{"formula": "Cs2FeO3", "sg": "Cmcm", "xc": "r²SCAN+U", "volumetric mass density [g/cm^3]": 5.29, "E_compound − E_competing phases [meV per atom]": 52}
{"formula": "LiUSiO5", "sg": "P2_1/c, monoclinic", "xc": "r²SCAN", "net magnetic moment μ [μB/atom]": 0.00}
{"formula": "tin(II) iodide", "sg": "P-3m1, trigonal", "xc": "DD-RSH-CAM", "calculated electronic band gap from the dielectric-dependent range-separated hybrid DD-RSH-CAM [eV]": 2.44, "experiment": "SnI2 (C2/m): band gap 2.4 eV"}
{"formula": "MnPO3F", "sg": "P6_3mc, hexagonal", "case": "gap: HSE06, wavelength: 589, thickness: 500", "xc": "r²SCAN+rVV10", "calculated Kane energy at the minimum direct band gap [eV]": 0.02}
{"formula": "ThAuSi", "sg": "P-6m2, hexagonal", "xc": "r²SCAN", "ρ_ph(300 K) along the best-conducting direction (r2SCAN) [micro-ohm cm]": 110.65, "resistivity ratio of the least conductive to the most conductive direction at the r2SCAN level": 1, "Ziman resistivity ρ_e-ph at T = 77 K (r²SCAN) [micro-ohm cm]": 24.17, "r2SCAN phonon-limited TCR at 300 K [% per K]": 0.34, "electron transport lifetime τ_tr at 300 K (Drude model, r2SCAN) [fs]": 3.6, "plasma energy ħω_p (r2SCAN) [eV]": 3.50}
{"formula": "Ca2Pd2Cd", "sg": "Immm", "xc": "r²SCAN+rVV10", "volumetric mass density [g/cm^3]": 6.04, "E_compound − E_competing phases [meV per atom]": -23, "cohesive energy [eV per atom]": 3.58, "N(E_F) [per eV per atom]": 0.40}
{"formula": "Ta3NbC4", "sg": "I4/mmm", "xc": "PET-OMAD-S (machine-learned potential)", "lowest zone-center optical phonon frequency (negative if imaginary) [cm⁻¹]": 75.63}
{"formula": "Al6B19O30N5", "sg": "R3m, rhombohedral", "xc": "r²SCAN", "calculated band gap [eV]": 7.79}
{"formula": "HfSi4C5", "sg": "I-4, tetragonal", "xc": "GGA-PBEsol", "lowest zone-center optical phonon frequency (negative if imaginary) [cm⁻¹]": 200.2}
{"formula": "Rb4Sb2O5", "sg": "P2_1/m, monoclinic", "xc": "r²SCAN+rVV10", "dn_avg/dP [10⁻³ per GPa]": 20.56, "maximum stress-optic constant C [per TPa]": 18.27, "largest longitudinal-mode acousto-optic figure of merit [10⁻¹⁵ s³/kg]": 29.9, "maximum Brillouin figure of merit n⁷p²/(ρv) [10⁻⁹ m² s/kg]": 274}
{"formula": "RbK2BN2", "sg": "I4/mmm, tetragonal", "xc": "r²SCAN", "net magnetic moment μ [μB/atom]": 0.00}
{"formula": "Ag", "sg": "Fm-3m", "case": "-3% biaxial strain in the (001) plane, other dimensions held", "xc": "GGA-PBEsol", "resistivity–mean free path product in the basal plane [10⁻¹⁶ Ω m²]": 8.080, "ρ_0λ along c [10⁻¹⁶ Ω m²]": 8.033, "strain energy per atom [meV per atom]": 25.84, "average of the two in-plane principal stresses (tension taken as positive) [GPa]": -9.161}